Task: estimate the r2SCAN+U+rVV10 result for monoclinic CrTl<sub>2</sub>RbCl<sub>6</sub> (P2<sub>1</sub>/c).
Answer: m<sub>e</sub>* 4.10 m_0

Q: What does r2SCAN+rVV10 give for tetragonal Na<sub>2</sub>Rb<sub>3</sub>I<sub>3</sub>Cl<sub>2</sub> (I4/mmm)?
A: The m<sub>e</sub>* is 0.37 m_0.